First-principles data

* Au(001) in contact with ilmenite-type MgTiO3(10−14): r²SCAN+rVV10 (remark: this method failed a lab check: a work of adhesion's change between two substrates) interface separation energy 0.75 J/m^2, work of adhesion Wad (at most 2γ_metal) 0.75 J/m^2, angle of contact 117 °
* FeRb2F5 [Pnma, #62], 300 K: r²SCAN+U upper cut-off frequency enclosing 50% of the integrated spectral thermal conductivity κ(ω) 41 cm⁻¹, upper cut-off frequency enclosing 90% of the integrated spectral thermal conductivity κ(ω) 228 cm⁻¹
* CdTl2P2O7 [C2/c, #15]: r²SCAN E_hull 0.0 meV/atom, cohesive energy of the solid 4.61 eV atom⁻¹, density 6.56 g/cm^3, SOC-corrected formation energy -1.923 eV atom⁻¹
* Ga2Pd8Zr [C2/m, #12]: r²SCAN ε′(633 nm) -0.06, imaginary part of the dielectric function at 633 nm 22
* SnSc6Ge2S3 [C2/m, #12]: HSE bandgap calculated with spin–orbit coupling (SOC) 0.00 eV
* NaBiFeTaO6 [R3]: HSE06, on the structure from r²SCAN+U, of the electrons alone, at long wavelengths refraction index 2.240, birefringence 0.054
* Nb3TeI7 (2L): r²SCAN+rVV10 (remark: this method failed a lab check: normal stiffness) layer-breathing force constant per unit area (Kz) 45.3 GPa/nm
* Mn2NbSe6 [C2/m], neutral Mn vacancy, Mn-rich: r²SCAN+rVV10 defect formation energy 3.14 eV
* Sc2Y2Si2O [I4/mmm, #139]: r²SCAN free-carrier plasma frequency 2.49 eV, RMS Fermi velocity 3.59 ×10⁵ m/s, figure of merit ρ0λ 29.8 ×10⁻¹⁶ Ω m², plasma frequency along the direction where it is lowest 2.23 eV, maximum plasma energy ħω_p 2.61 eV, resistivity–mean free path product along the best axis 27.4 ×10⁻¹⁶ Ω m²
* GaCoFe2N [P4/mmm, #123]: r²SCAN + spin-orbit coupling N orbital moment for magnetization along the a axis 0.003 μ_B
* Si(001)/PtSi(001) heterointerface with P atoms occupying Si sites, 0.84×10¹⁴/cm²: r²SCAN (remark: the Fermi level reaches a band edge; an idealized interface; this method failed its lab check) barrier height for electrons (ΦB,n) 0.58 eV, valence-band Schottky barrier 0.20 eV
* NiZrHfSi2 [C2/m, #12]: r²SCAN N(EF) including spin-orbit coupling 0.60 per eV per atom, spin-orbit-corrected cohesive energy E_coh 6.03 eV atom⁻¹
* TeO2 (131) [Fdd2, #43]: r²SCAN E_surf 0.51 J/m^2
* Al2Cu2IrPtTi2 [P-4m2, #115]: DFT-LDA (remark: doubtful: it includes the strain energy of another functional's geometry) formation enthalpy -0.73 eV atom⁻¹
* BiLa5Te4 [I4/mmm, #139]: r²SCAN+rVV10 interband ε2 at 0.5 eV 10, interband ε2 at 0.75 eV 3.0, interband ε2 at 1 eV 2.0, interband ε2 at 1.25 eV 2.9, interband ε2 at 1.5 eV 3.2, interband ε2 at 2 eV 4.8
* bilayer with SnSe2 on top of Bi2Te2Se: r²SCAN+rVV10 with HSE06 band edges CBO (SnSe2 relative to Bi2Te2Se) 0.00501 eV
* Rb2Cd2OSe2 [C2/m], (010) surface, 6.4 Å film: HSE surface electron affinity 2.61 eV
* La2OSeF2 [R-3m], electrons: r²SCAN + spin-orbit coupling thermopower S with 1e+18 carriers/cm³ at 900 K -723 μV K⁻¹, thermopower S with 1e+19 carriers/cm³ at 900 K -525 μV K⁻¹, thermopower S with 1e+20 carriers/cm³ at 900 K -327 μV K⁻¹, thermopower S with 1e+21 carriers/cm³ at 900 K -136 μV K⁻¹
* Y11Rh4In9 [Cmmm]: r²SCAN volume 24.3 Å^3/atom
* Pd3In2 [P63/mmc]: r²SCAN closest Pd–In contact distance 2.72 Å
* Ti3SiCN [P-3m1, #164]: r²SCAN DOS(EF) 0.26 per eV per atom
* C30H22Cl4CuN8O4 [P-1]: r²SCAN+rVV10 average Cu Bader charge 1.20 e, average C Bader charge 0.35 e, average O Bader charge -1.21 e, average N Bader charge -0.94 e, average H Bader charge 0.07 e, average Cl Bader charge -0.21 e
* TeO3 [Pnma], holes: HSE06 + spin-orbit coupling (PF/τ)_max (300 K) 18 ×10¹⁰ W/(m K² s), (PF/τ)_max (600 K) 31 ×10¹⁰ W/(m K² s), (PF/τ)_max (900 K) 34 ×10¹⁰ W/(m K² s)
* PaIn2NaSe4 [P2/m, #10]: r²SCAN+rVV10 calculated Eg (direct) 0.59 eV, bandgap calculated with spin–orbit coupling (SOC) 0.13 eV